First-principles data

Pt2CdGe in Pmmn | DFT-r2SCAN | ⟨q<sub>Bader</sub>⟩(Pt) -0.67 e | ⟨q<sub>Bader</sub>⟩(Cd) 0.56 e | ⟨q<sub>Bader</sub>⟩(Ge) 0.79 e
SnAc<sub>2</sub>O<sub>2</sub> in No. 139 | r²SCAN+rVV10 | ⟨q<sub>Bader</sub>⟩(Ac) 2.06 e | ⟨q<sub>Bader</sub>⟩(Sn) -1.23 e | ⟨q<sub>Bader</sub>⟩(O) -1.45 e
Al<sub>4</sub>InCu<sub>15</sub> in No. 123 | DFT-r2SCAN | ⟨q<sub>Bader</sub>⟩(Cu) -0.45 e | ⟨q<sub>Bader</sub>⟩(In) 0.36 e | ⟨q<sub>Bader</sub>⟩(Al) 1.59 e
Cd<sub>2</sub>MgF<sub>6</sub> in No. 136 | DFT-r2SCAN | ⟨q<sub>Bader</sub>⟩(Mg) 1.80 e | ⟨q<sub>Bader</sub>⟩(Cd) 1.52 e | ⟨q<sub>Bader</sub>⟩(F) -0.81 e
PuPaNa<sub>2</sub>Te<sub>4</sub> in No. 10 | r²SCAN+rVV10 | ⟨q<sub>Bader</sub>⟩(Na) 0.85 e | ⟨q<sub>Bader</sub>⟩(Pa) 1.84 e | ⟨q<sub>Bader</sub>⟩(Pu) 1.49 e | ⟨q<sub>Bader</sub>⟩(Te) -1.26 e
Sr2CuSi3 in Fmmm | DFT-r2SCAN | ⟨q<sub>Bader</sub>⟩(Sr) 1.37 e | ⟨q<sub>Bader</sub>⟩(Cu) -0.51 e | ⟨q<sub>Bader</sub>⟩(Si) -0.75 e
AgCu<sub>2</sub> in No. 139 | DFT-r2SCAN | ⟨q<sub>Bader</sub>⟩(Cu) 0.02 e | ⟨q<sub>Bader</sub>⟩(Ag) -0.03 e
RhPdMnSe<sub>4</sub> in No. 8 | DFT-r2SCAN | ⟨q<sub>Bader</sub>⟩(Mn) 1.14 e | ⟨q<sub>Bader</sub>⟩(Pd) 0.25 e | ⟨q<sub>Bader</sub>⟩(Rh) 0.33 e | ⟨q<sub>Bader</sub>⟩(Se) -0.43 e